First-principles data

[DFT (LDA)] Cu5Cr in #65 (remark: another spin order may be lower): total magnetic moment per formula unit = 3.46 μB
[DFT (r2SCAN)] HfN2 in I4/mcm: magnetic moment = 0.00 μB per formula unit
[DFT (r2SCAN)] CrHf3N4 in #166 (remark: another spin order may be lower): magnetic moment per formula unit = 2.17 μB
[DFT (r2SCAN)] Cu2Pt4Rh in #166 (remark: the magnetic order is undecided): net moment = 0.98 μB/formula unit
[r2SCAN+U] NiBaO2 in #166: net magnetic moment = 0.00 μB per formula unit
[DFT-PBEsol] Pd4Pt3Fe8Mn in #99 (remark: another spin order may be lower): net magnetic moment = 28.28 μB/formula unit
[DFT (r2SCAN)] BaZnO2 in Cmcm: net magnetic moment = 0.00 μB per formula unit
[r2SCAN+rVV10] VNp2Tl3Se6 in #12: net moment per formula unit = 10.00 μB
[DFT-PBE] α-V3S: net moment per formula unit = 0.00 μB
[r2SCAN+rVV10] rock-salt manganese(II) sulfide: magnetic moment per formula unit = 0.00 μB
[DFT (r2SCAN)] Bi3CuSm5 in #189 (remark: 4f moments left out): total spin moment = 0.00 μB per formula unit
[DFT (r2SCAN)] CsGdZnO3 in Cmcm: magnetic moment = 0.00 μB/formula unit
[DFT (r2SCAN)] In3TiSc2 in #123 (remark: doubtful: two programs disagree under PBEsol; another spin order may be lower): net magnetic moment = 2.23 μB per formula unit
[DFT (r2SCAN)] AgVZr in #129: magnetic moment = 0.00 μB/formula unit
[r2SCAN+rVV10] In6ScEr in #123 (remark: 4f moments left out): magnetic moment per formula unit = 0.00 μB
[r2SCAN+U] FeLiSiO4 in #33: total magnetic moment = 0.00 μB per formula unit
[DFT (r2SCAN)] RhCoY2 in #123: net magnetic moment = 0.35 μB per formula unit
[r2SCAN+rVV10] Cs5Ga3Se7 in C2/m: net moment = 0.00 μB/formula unit
[r2SCAN+U] CoAc2CeO6 in #14: magnetic moment = 0.00 μB/formula unit
[hybrid DFT (HSE06)] SnCuHo3S7 in #173 (remark: 4f moments left out): total spin moment = 0.00 μB/formula unit
[vdW-DF-cx] BiYTe3 in #160: total spin moment per formula unit = 0.00 μB
[DFT-PBE] KSbBF7 in #31: net magnetic moment = 0.00 μB per formula unit
[DFT (r2SCAN)] ReInO4 in #88: magnetic moment per formula unit = 0.00 μB
[DFT (r2SCAN)] InNi2Np2 in #127 (remark: not the ground state): total magnetic moment = 7.41 μB per formula unit
[r2SCAN+U+rVV10] NiNa2Br4 in #65: magnetic moment = 0.00 μB per formula unit
[RPBE] Re2CoSi in F-43m (remark: another spin order may be lower): net magnetic moment per f.u. = 1.91 μB
[r2SCAN+rVV10] AuCo2Se4 in #227: magnetic moment = 0.00 μB per formula unit
[r2SCAN+rVV10] La3Sn in P63/mmc: net magnetic moment = 0.00 μB per formula unit
[DFT (r2SCAN)] Mo3N3H in #150: total spin moment = 0.00 μB per formula unit
[r2SCAN+rVV10] Ru2SrSb2 in #139: magnetic moment per formula unit = 0.00 μB
[PW91] VTiO4 in #26 (remark: other calculations of this phase find no net moment): net moment = 0.98 μB/formula unit
[PBEsol+SOC] Cs2RbCrF6 in Fm-3m: magnetic moment = 3.0 μB/formula unit